First-principles data

Hf3CN2 in C2/m, C2/m order with 50% unlike pairs by TPSS (remark: doubtful: it includes the strain energy of another functional's geometry) -> ΔE_f -1.66 eV per atom
Ba2HoNbO6 (barium holmium niobate) in Fm-3m by r2SCAN0, of the electrons alone, at long wavelengths -> linear birefringence 0.000, optical refractive index 2.005
BaIr4Ge6 in Fmm2 by r²SCAN -> mean imaginary dielectric constant ε₂ due to interband transitions at wavelengths of 800 to 2500 nm 9.7
LiSr3Bi2H in Pnma by r2SCAN+rVV10 -> cell volume per atom 28.8 Å³/atom